{"formula": "InO14P4Sb", "sg": "Pna2_1, no. 33", "case": "(0 1 0) facet, O termination above O and PO", "xc": "r2SCAN meta-GGA", "calculated gap at face [eV]": 1.88}
{"formula": "AgCl3Rb2", "sg": "Pnma, no. 62", "case": "(1 0 0) facet, Rb termination above Cl (out of AgCl), Rb, Cl, Ag (out of AgCl) and Cl", "xc": "r²SCAN+rVV10", "calculated gap at face [eV]": 3.27}
{"formula": "monoclinic Dy2O3", "sg": "C2/m, no. 12", "case": "(0 1 0) facet, Dy2O3 termination above Dy2O3", "xc": "r2SCAN meta-GGA", "remark": "4f levels left out", "calculated gap at face [eV]": 3.39}
{"formula": "MgGeF6", "sg": "R-3", "case": "(01-12) surface, ending in F over 2 F", "xc": "r2SCAN meta-GGA", "calculated gap at face [eV]": 6.39}
{"formula": "O5Ti2V", "sg": "C2/c, no. 15", "case": "(1 3 2) facet, O5Ti2V termination above O5Ti2V", "xc": "r²SCAN+U", "calculated gap at face [eV]": 0.60}
{"formula": "Ba3CaSn2", "sg": "Ibam", "case": "(010) surface, ending in Ba over Sn", "xc": "r2SCAN meta-GGA", "calculated gap at face [eV]": 0.31}
{"formula": "β-TeO2", "sg": "Pbca", "case": "(106) surface, ending in 0.5 O (out of TeO) over Te0.5O0.5 (out of TeO2), half a plane of O, 0.5 O (out of TeO2), 0.5 Te (out of TeO), half a plane of TeO, half a plane of TeO2, half a plane of O, half a plane of O, half a plane of TeO2, half a plane of TeO, Te0.5O (out of TeO), TeO1.5 (out of TeO2), O, half a plane of O, Te0.5O1.5 (out of TeO2), TeO0.5 (out of TeO) and TeO", "xc": "r²SCAN+rVV10", "calculated gap at face [eV]": 2.56}
{"formula": "Ca2O4Sn", "sg": "Pbam, no. 55", "case": "(1 1 1) facet, 2 O termination above CaO", "xc": "r2SCAN meta-GGA", "calculated gap at face [eV]": 3.00}
{"formula": "Al2CaS2Se2", "sg": "Cccm, no. 66", "case": "(1 1 3) facet, CaAl2 termination above S", "xc": "r2SCAN meta-GGA", "calculated gap at face [eV]": 3.41}
{"formula": "CeO4Sr2", "sg": "Pbam, no. 55", "case": "(1 1 0) facet, Sr termination above O", "xc": "r2SCAN meta-GGA", "calculated gap at face [eV]": 2.33}
{"formula": "AsMoO6Sr", "sg": "P312, no. 149", "case": "(2-1-12) facet, O termination above O, O and SrMoAs", "xc": "r²SCAN+U", "calculated gap at face [eV]": 1.73}
{"formula": "Mg4N12P6Se", "sg": "I-43m, no. 217", "case": "(1 0 0) facet, half a plane of P termination above 2 Mg", "xc": "r2SCAN meta-GGA", "calculated gap at face [eV]": 1.22}
{"formula": "SiTe2", "sg": "Ibam, no. 72", "case": "(1 0 0) facet, Te termination above Si", "xc": "r²SCAN+rVV10", "calculated gap at face [eV]": 0.36}